We ran r2SCAN meta-GGA on cubic CaLaRh2 in No. 225 and found that its unscreened Drude plasma frequency ħω_p is 4.94 eV, its lowest plasmon energy ħω_pl is 11.04 eV, its plasmonic figure of merit −ε′/ε″ at 633 nm is 0.19, its solar absorptance of an opaque sample is 41 %, its visible light transmittance of a 10 nm film is 34 % and its average interband contribution to Im(ε) in the 800–2500 nm range is 34.
When NbRh6Ir2 in C2/m is calculated with r2SCAN meta-GGA, the abs. cross section per particle volume (small sphere in water, 400–700 nm) is 7.8 μm²/μm³ and the abs. cross section per particle volume (small sphere in water, 700–1350 nm) is 1.9 μm²/μm³.